First-principles data

formula & space group & system & functional & remark & result \\
\hline
Ni$_{2}$FeSe$_{6}$ & C2/m & - & r2SCAN+rVV10 & - & convex hull distance ΔE$_{hull}$ 42 meV per atom; cohesive energy (E$_{coh}$) 3.74 eV/atom; mass density 6.44 g/cc \\
Hf$_{4}$Ge$_{3}$ & I-43d & - & r²SCAN & - & bulk modulus B 138 GPa \\
BaIn2P2 & P63/mmc & (0001) surface, ending in In over P, from the bulk band edges & HSE06 & - & CBM depth below vacuum 3.71 eV \\
Li$_{6}$PS$_{5}$I & Cc & - & r²SCAN & - & m$_{e}$* 0.45 m_0 \\
Tl$_{2}$SeO$_{4}$ & Pnma & - & r2SCAN+rVV10 & - & position of the hole polaron level relative to the valence band edge 2.22 eV; self-trapping energy E$_{ST}$ of a hole 0.956 eV \\
NbW$_{3}$S$_{7}$Se & P3m1 & sulfur-site antimony (site 6 of 7), 1-in-21 replacement & rev-vdW-DF2 & - & electronic DOS in a window of about ±0.4 eV centered on the Fermi energy 0.359 states/eV per atom \\
Sr2AuZn4Si3 & P-4m2 & - & r²SCAN & - & mean interband ε″ (800–2500 nm) 17 \\
amorphous Ta$_{0.62}$Mg$_{0.38}$O$_{1.93}$ & - & - & r²SCAN & a learned potential made the glass & zero-frequency dielectric constant 14.952 \\
NiSb$_{2}$F$_{8}$·6H$_{2}$O & P2$_{1}$/c & - & r2SCAN+U+rVV10 & - & effective density of states in the valence band at 300 K 5.8e+20 cm⁻³; splitting between the top valence band and the next same-spin band 0.00 eV; depth of the opposite-spin valence-band top below the VBM 0.13 eV \\
PtSe & P4$_{2}$/m & - & HSE06 & - & computed VBM–CBM gap 0.96 eV \\
cubic Y$_{2}$O$_{3}$ & - & yttrium-site germanium & PBE0 & - & metastable E(+/0) - E$_{VBM}$ 4.63 eV; metastable E(0/−) - E$_{VBM}$ 3.44 eV \\
TlAgSe & Pnma & - & HSE06 with spin–orbit coupling & - & thermoelectric power of the undoped crystal parallel to the a axis at 600 K -300 μV/K; thermoelectric power of the undoped crystal parallel to the a axis at 900 K -161 μV/K; undoped thermopower at 600 K with ∇T along b -298 μV/K; undoped thermopower at 900 K with ∇T along b -236 μV/K; intrinsic S$_{cc}$(600 K) -386 μV/K; intrinsic S$_{cc}$(900 K) -289 μV/K \\